Computed values

r2SCAN meta-GGA gives substitutional Sc on the Hf site neighboring substitutional Mg on the Hf site in polar orthorhombic hafnium oxide (Pca2_1, orthorhombic) a metastable (-1/-2) thermodynamic transition level above the valence band edge of 0.90 eV and a metastable (-2/-3) thermodynamic transition level above the valence band edge of 0.71 eV.